Compound & Symmetry & Method & Result \\
\hline
WBiSbO6 & C2 & HSE & unit cell volume (36 atoms) 517.3 Å³ \\
Pd9Ni2MgTe2 & P4/mmm & GGA-PBEsol & unit cell volume (14 atoms) 223.9 Å³ \\
PtAuCuZn & Pmmm & r²SCAN & unit cell volume (4 atoms) 57.31 Å³; volume per atom 14.33 Å³ \\
Zn2Sc2O5 & P-3m1 & r2SCAN+rVV10 & unit cell volume (Z = 1) 101.6 Å³; volume per atom 11.29 Å³ \\